Computed values

wolframite-type magnesium wolframate (space group P2/c, monoclinic), Li_{Mg} by r2SCAN with HSE06 band edges (remark: further charges may be stable) → unpaired electrons (charge 0) 1, unpaired electrons (charge -1) 0.00
LaY3O6 (space group C2), Cl on O's site, site 4c at 0.16 0.41 0.02 by r2SCAN with HSE06 band edges (remark: further charges may be stable) → unpaired electrons (charge +1) 0.00, unpaired electrons (charge 0) 1
AgK₂Sb (space group Cmcm, orthorhombic), Sn_{Sb} by r2SCAN+rVV10 with HSE06 band edges → unpaired electrons (charge +1) 2, unpaired electrons (charge 0) 1, unpaired electrons (charge -1) 0.00
HfBa₂Se₂S₂ (space group I4/mmm, tetragonal), N_{S} by r2SCAN+rVV10 with HSE06 band edges (remark: further charges may be stable) → unpaired electrons (charge 0) 1, unpaired electrons (charge -1) 0.00
BiAlNi₂Ti₂ (space group I4̄2d, tetragonal), V_{Al} by r2SCAN with HSE06 band edges → unpaired electrons (charge +3) 0.00, unpaired electrons (charge +2) 1
ZrCa₃Si₂O₉ (space group P2₁/c, monoclinic), N_{O}, 4e site (0.38, 0.61, 0.73) by r2SCAN with HSE06 band edges → unpaired electrons (charge +1) 2, unpaired electrons (charge 0) 1, unpaired electrons (charge -1) 0.00
C₂₂H₁₂N₄ (space group P1̄, triclinic), S_{N}, Wyckoff position 2i (0.39, 0.5, 0.82) by r2SCAN+rVV10 with HSE06 band edges (remark: further charges may be stable) → unpaired electrons (charge 0) 1
Ga₃Cu₃Te₄Se₂ (space group C2, monoclinic), Co_{Cu}, 4c site (0.13, 0.51, 0.38) by r2SCAN+rVV10 with HSE06 band edges (remark: further charges may be stable) → unpaired electrons (charge +1) 3, unpaired electrons (charge 0) 2
C₆H₄Ag₂N₈ (space group Pna2₁, orthorhombic), Si_{N}, 4a site at (0.15, 0.28, 0.47) by r2SCAN+rVV10 with HSE06 band edges → unpaired electrons (charge +1) 0.00, unpaired electrons (charge 0) 1, unpaired electrons (charge -1) 0.00
spodumene (AlLiSi₂O₆), Ti_{Al} by r2SCAN with HSE06 band edges → unpaired electrons (charge +1) 0.00, unpaired electrons (charge 0) 1, unpaired electrons (charge -1) 2, unpaired electrons (charge -3) 0.00
monoclinic lanthanum orthovanadate, vanadium interstitial by r2SCAN with HSE06 band edges → unpaired electrons (charge +5) 0.00, unpaired electrons (charge +4) 1, unpaired electrons (charge +3) 2, unpaired electrons (charge +2) 3
2H delafossite copper indium oxide, Inᵢ by r2SCAN with HSE06 band edges (remark: further charges may be stable) → unpaired electrons (charge +2) 1, unpaired electrons (charge +1) 0.00
CaCN2 (space group R-3m), Ca vacancy by r2SCAN with HSE06 band edges → unpaired electrons (charge 0) 0.00, unpaired electrons (charge -1) 1, unpaired electrons (charge -2) 0.00
MoTeO6 (space group R-3), Mo vacancy by r2SCAN with HSE06 band edges → unpaired electrons (charge +4) 2, unpaired electrons (charge +2) 0.00, unpaired electrons (charge +1) 1
Ga2O3 (space group Pbcn), Cr on Ga's site by r2SCAN with HSE06 band edges → unpaired electrons (charge +3) 0.00, unpaired electrons (charge +2) 1, unpaired electrons (charge +1) 2, unpaired electrons (charge 0) 3
Mg2SnSiAs4 (space group I-4), Al on Si's site by r2SCAN+rVV10 with HSE06 band edges → unpaired electrons (charge 0) 1, unpaired electrons (charge -1) 0.00